| Compound | Symmetry | Case | Theory | Remark | Mean electron effective mass [m_e] |
|---|---|---|---|---|---|
| Cs2PbZn2S4 | C2/m | +0.8% biaxial strain in the (001) plane | DFT-LDA | - | 0.49 |
| C5FeS5 | C2/c | under 2 GPa | HSE12 | doubtful | 3.38 |
| cristobalite-type BAsO4 | - | - | r²SCAN | - | 0.67 |
| CuCrZrS4 | P2/m | - | r²SCAN | - | 0.55 |
| CaHfTeO6 | P-31c | - | r²SCAN | - | 0.72 |
| BaCaBiBr | R-3m | -1.5% uniaxial deformation along [1-100] | r²SCAN | doubtful | 0.68 |
| RbK3As2O5 | Cm | - | r²SCAN | - | 1.60 |
| Sm(BH4)3 | Fm-3c | - | r²SCAN | - | 0.73 |